Calculated properties

1. Sr2AgAuO4 [C2/m]: r²SCAN + SOC VB spin splitting 0.00 meV, valence-band spin-splitting constant 0.00 eV Å, conduction band spin-splitting energy 0.00 meV, conduction-band spin-splitting coefficient α 0.00 eV Å
2. C12H15ClN4O7 [P-1]: r²SCAN + SOC VB spin splitting 0.00 meV, valence-band spin-splitting constant 0.00 eV Å, conduction band spin-splitting energy 0.00 meV, conduction-band spin-splitting coefficient α 0.00 eV Å
3. C11H6AgNO4 [P-1]: r²SCAN + SOC VB spin splitting 0.00 meV, valence-band spin-splitting constant 0.00 eV Å, conduction band spin-splitting energy 0.00 meV, conduction-band spin-splitting coefficient α 0.00 eV Å
4. niobium dioxyfluoride [P212121]: r²SCAN + SOC VB spin splitting 3 meV, conduction band spin-splitting energy 33 meV, conduction-band spin-splitting coefficient α 0.31 eV Å
5. C6H6N4S2 [P21/c]: r²SCAN + SOC VB spin splitting 0.00 meV, valence-band spin-splitting constant 0.00 eV Å, conduction band spin-splitting energy 0.00 meV, conduction-band spin-splitting coefficient α 0.00 eV Å
6. Ca2O4Pt [Pbca]: r²SCAN + SOC VB spin splitting 0.00 meV, valence-band spin-splitting constant 0.00 eV Å, conduction band spin-splitting energy 0.00 meV, conduction-band spin-splitting coefficient α 0.00 eV Å
7. NaPbCuS2 [P2/c]: r²SCAN + SOC VB spin splitting 0.00 meV, valence-band spin-splitting constant 0.00 eV Å, conduction band spin-splitting energy 0.00 meV, conduction-band spin-splitting coefficient α 0.00 eV Å
8. AsCa2SbZn [P21/m]: r²SCAN + SOC VB spin splitting 0.00 meV, valence-band spin-splitting constant 0.00 eV Å, conduction band spin-splitting energy 0.00 meV, conduction-band spin-splitting coefficient α 0.00 eV Å
9. As2O9Te2 [Cc]: r²SCAN + SOC VB spin splitting 0.00 meV, conduction band spin-splitting energy 19 meV, conduction-band spin-splitting coefficient α 0.33 eV Å
10. BrRe3Se4 [P21/c]: r²SCAN + SOC VB spin splitting 0.00 meV, valence-band spin-splitting constant 0.00 eV Å, conduction band spin-splitting energy 0.00 meV, conduction-band spin-splitting coefficient α 0.00 eV Å
11. RuTa2(P2O7)3 [P21/c]: r²SCAN + SOC VB spin splitting 0.00 meV, valence-band spin-splitting constant 0.00 eV Å, conduction band spin-splitting energy 0.00 meV, conduction-band spin-splitting coefficient α 0.00 eV Å
12. B2C2Mg [Pnnm]: r²SCAN + SOC VB spin splitting 0.00 meV, valence-band spin-splitting constant 0.00 eV Å, conduction band spin-splitting energy 0.00 meV, conduction-band spin-splitting coefficient α 0.00 eV Å